| Compound | Space group | Theory | Result |
|---|---|---|---|
| tetragonal MgZr3Pd12 | P4/mmm | r2SCAN | unit cell volume (Z = 1) 253.1 Å³ |
| HgPbSe2 | P-4m2 | r²SCAN+rVV10 | unit cell volume (4 atoms) 136.4 Å³; volume per atom 34.10 Å³ |
| CdCo2O4 | Fd-3m | r2SCAN | unit cell volume (56 atoms) 580.7 Å³ |
| orthorhombic PtSnTe | Pca21 | PET-OMAD-S (machine-learned potential) | unit cell volume (Z = 4) 274.9 Å³ |